Computed values

crystal  symmetry  method  result
Sc6WO12  R-3  r²SCAN  unit-cell volume (hexagonal axes, 57 atoms) 645.8 Å³; volume per atom 11.33 Å³
Cu7Be  P4/mmm  r²SCAN  cell volume (8 atoms) 87.76 Å³
LiAsCl6  R-3  DFT-LDA  unit cell volume (hexagonal axes, 24 atoms) 472.3 Å³; volume per atom 19.68 Å³
full-Heusler HfNi2Sn  Fm-3m  HISS  unit cell volume (Z = 4) 238.9 Å³; volume per atom 14.93 Å³